Calculated properties

When NaLi3CrSbO6 in C2 is calculated with r2SCAN+U, the size of the spin moment per chromium atom with spin-orbit interaction included is 2.44 Bohr magnetons.

When Np2PaS3 in C2/m, #12 is calculated with r²SCAN, the size of the spin moment per protactinium atom with spin-orbit interaction included is 0.33 Bohr magnetons, the size of the spin moment per neptunium atom with spin-orbit interaction included is 3.41 Bohr magnetons and the total spin magnetic moment with spin-orbit coupling is 3.49 μB per formula unit.

When InMn3Sb5 in P6/mmm, #191 is calculated with r²SCAN, the size of the spin moment per manganese atom with spin-orbit interaction included is 3.27 Bohr magnetons.

We ran r²SCAN on Ir3Co in Imm2, #44 and found that its size of the spin moment per cobalt atom with spin-orbit interaction included is 2.22 Bohr magnetons, its size of the spin moment per iridium atom with spin-orbit interaction included is 0.33 Bohr magnetons and its total spin magnetic moment with spin-orbit coupling is 3.06 μB per formula unit.

We ran r2SCAN+rVV10 on ULiCsSe3 in Cmcm, #63 and found that its size of the spin moment per uranium atom with spin-orbit interaction included is 1.86 Bohr magnetons.